First-principles data

| Formula | Space group | Functional | Result |
|---|---|---|---|
| monoclinic Tl3K2RbI6 | C2/m | DFT-HSE06 | volume of the unit cell (Z = 2) 1115 Å³ |
| trigonal Zn4Pb4Se7Te | P3m1 | PET-OMat-S (machine-learned potential) | volume of the unit cell (16 atoms) 501.6 Å³ |
| monoclinic InKRb2I2Br2 | P2/m | PET-OMat-S (machine-learned potential) | volume of the unit cell (8 atoms) 359.4 Å³ |
| In2AsSb | P-4m2 | DFT (LDA) | volume of the unit cell 122.5 Å³; number of formula units Z 1 |
| K2NiBr3Cl | Immm | r2SCAN+rVV10 | volume of the unit cell (Z = 2) 388.6 Å³ |
| A15 AuZr3 | - | DFT-r2SCAN | volume of the unit cell (8 atoms) 167.0 Å³ |
| Be2F3I | Cm | PET-MAD-S 1.6+D3(BJ) (machine-learned potential) | volume of the unit cell (12 atoms) 226.2 Å³; volume per atom 18.85 Å³ |
| hexagonal Al3La2Ge | P-6m2 | DFT-r2SCAN | volume of the unit cell (6 atoms) 148.0 Å³ |